Simulation summary

Co2SiO4 in Pnma was studied in RPBE, where its Co spin moment equals 2.50 Bohr magnetons. Experiment gives Co2SiO4 (Pnma) an ordered moment of 3.3 μB (orthorhombic, for Co, 4.2 K).
calcite-type cobalt(II) carbonate was studied in DFT-PBE, where its Co spin moment equals 2.49 Bohr magnetons.